With r²SCAN+U+rVV10, we obtain for rhombohedral Cs2NiMnBr6 (space group R-3m, rhombohedral) a nearest neighbours (Ni–Br) of 2.58 Å, a nearest neighbours (Mn–Br) of 2.67 Å and a nearest neighbours (Cs–Br) of 3.75 Å.